Calculated properties

Crystal, Space group, Method, Result
In₄SbS₈, Cm, r2SCAN+rVV10, density 4.26 g/cm³
Yb3InC, Pm-3m, r2SCAN meta-GGA, nearest neighbours (Yb–C) 2.44 Å; nearest neighbours (Yb–In) 3.46 Å
elpasolite cesium silver indium chloride, -, HSE06 hybrid DFT, electronic permittivity 3.28; refractive index 1.81; birefringence 0.000; reflectance below the gap 0.083; electronic polarisability 29.2 Å³ per formula unit
HfPtGe, Pnma, r2SCAN meta-GGA, mean Bader charge (Hf) 1.70 e; mean Bader charge (Pt) -1.22 e; mean Bader charge (Ge) -0.48 e